DFT results

r2SCAN meta-GGA predicts that I2 Na1 O6 Rb1 in R3 has a maximum sound velocity over all directions of 3.68 km/s and a slowest speed of sound in any crystal direction of 1.64 km/s.